Calculated properties

Li2BeSiO4 in I-4 by AFQMC on cohesion (with the RPA's size correction) → auxiliary-field QMC cohesive energy E_coh 5.70 eV/atom, correlation fraction of the cohesive energy (E_coh^corr/E_coh) 28 %
AlPO4 in I-4 by AFQMC on cohesion (with the RPA's size correction) → auxiliary-field QMC cohesive energy E_coh 5.89 eV/atom, correlation fraction of the cohesive energy (E_coh^corr/E_coh) 32 %
Mg(OH)F in Pnma by AFQMC on cohesion (with the RPA's size correction) → auxiliary-field QMC cohesive energy E_coh 4.54 eV/atom, correlation fraction of the cohesive energy (E_coh^corr/E_coh) 27 %
γ-CuBr in F-43m by AFQMC on cohesion (with the RPA's size correction) → auxiliary-field QMC cohesive energy E_coh 2.99 eV/atom, correlation fraction of the cohesive energy (E_coh^corr/E_coh) 42 % [expt.: cohesive energy 132.8 kcal/mol]
CsCuH2 in Fd-3m by AFQMC on cohesion (with the RPA's size correction) → auxiliary-field QMC cohesive energy E_coh 2.39 eV/atom, correlation fraction of the cohesive energy (E_coh^corr/E_coh) 47 %